Formula, Symmetry, Functional, Largest spin moment within a sphere without 4f moments [μB]
orthorhombic NdFeSi₂, "Cmcm, No. 63", r²SCAN, 2.22
TmMn2Ge2, I4/mmm, r²SCAN, 3.46